SrMnN2 (space group P2_1/c) (at 600 kelvin) was studied in r²SCAN, where its heat-carrier mean free path (median) equals 4.6 nm, its median speed of heat-carrying phonons equals 2.4 km s⁻¹ and its median lifetime of heat-carrying phonons equals 1.8 ps.
Within r²SCAN, SrAgSn4 (space group P2_1/m) is found to have an unscreened Drude plasma energy of 4.72 eV, a smallest eigenvalue of the unscreened plasma frequency tensor of 4.59 eV, an energy of the lowest plasmon mode of 12.19 eV, a plasmonic quality factor −ε1/ε2 at 633 nm of 0.90, a solar-weighted absorptance of an optically thick sample of 25 % and a T_vis of a 10 nm film of 20 %.
CdZnO2 (space group I-42d) was studied in r²SCAN, where its electron DOS effective mass equals 0.095 m_e, its effective density of states for electrons at room temperature equals 7.4e+17 cm⁻³, its energy separation to the next conduction band equals 4.89 eV, its effective mass of holes equals 1.6 m_e, its DOS effective mass m*_DOS (holes) equals 2.1 m_e and its 300 K effective density of valence-band states NV equals 7.8e+19 cm⁻³.
Within vdW-DF-C09, ZrPdGeSi (space group Pmn21) is found to have a DOS within ~0.2 eV of EF of 0.236 states/eV per atom.
Within r²SCAN, Sc5ZrC4 (space group C2/m) is found to have a B0 of 118 GPa.
amorphous 24Y2O3–21Al2O3–55SiO2 (mol%) was studied in r²SCAN+rVV10 (remark: a learned potential made the glass), where its Cahill minimum lattice thermal conductivity at room temperature equals 1.1 W/mK, its Cahill-Pohl minimum thermal conductivity at high temperature equals 1.2 W/mK, its longitudinal sound speed cL equals 5.99 km s⁻¹ and its shear wave velocity equals 3.23 km s⁻¹.
La3InGa3 (space group C2/m) was studied in r²SCAN, where its DOS at the Fermi level equals 0.55 per eV per atom.
Within r²SCAN+rVV10 with HSE06 band edges, F incorporated on the Se sublattice (F_Se) in TeSe (space group P1) (Wyck. 1a, frac. coords. 0.5 0.23 0.68) is found to have a number of unpaired electrons per defect of charge +1 of 0.00, a number of unpaired electrons per defect of charge 0 of 1 and a number of unpaired electrons per defect of charge -1 of 0.00.
Within r²SCAN, Ca3Zn2In2 (space group Cmmm) (remark: metallic, and in good metals electrons carry most of the heat) is found to have a B/G of 1.69, a longitudinal speed of sound of 3.95 km s⁻¹, a transverse wave speed cT of 2.27 km s⁻¹, a mean sound velocity vm of 2.52 km s⁻¹, a T_Debye of 255 K and an amorphous limit of the lattice thermal conductivity of 0.55 W/mK.
SrMn3Cr4O12 (space group Im-3) was studied in r²SCAN+U, where its Mn magnetic moment equals 3.42 μB and its Cr magnetic moment equals 2.30 μB.
Ni(110) [Fm-3m] on LaPd3(110) [Pm-3m] was studied in r²SCAN+rVV10, where its work per unit area to separate the interface into two free surfaces equals 3.43 J m⁻², its shortest nearest-neighbour distance across the interface equals 2.43 Å and its contact potential difference Φ(Ni) − Φ(LaPd3) equals 0.08 eV.
Within r²SCAN, Pd5TlAs (space group P4/mmm) is found to have a V/N of 17 Å3/atom.